DFT results

Zr(HPO4)2 (I41cd) / r2SCAN / ferroelectric switching barrier (upper bound): 282 meV/atom / polar well depth ΔE per atom (upper bound): 282 meV/atom / excess energy of the non-polar reference phase over the polar crystal: 282 meV/atom
C5A3 (Ca5Al6O14) / r2SCAN / ferroelectric switching barrier (upper bound): 301 meV/atom / polar well depth ΔE per atom (upper bound): 99.9 meV/atom / excess energy of the non-polar reference phase over the polar crystal: 99.9 meV/atom
K6CoSe4 (P63mc) / r²SCAN+rVV10 / ferroelectric switching barrier (upper bound): 70.5 meV/atom / polar well depth ΔE per atom (upper bound): 70.5 meV/atom / excess energy of the non-polar reference phase over the polar crystal: 70.5 meV/atom
Mg2AsN3 (Cmc21, #36) / r2SCAN / ferroelectric switching barrier (upper bound): 128 meV/atom / polar well depth ΔE per atom (upper bound): 128 meV/atom / upper bound on the ideal switching field: 28.9 MV/cm / excess energy of the non-polar reference phase over the polar crystal: 128 meV/atom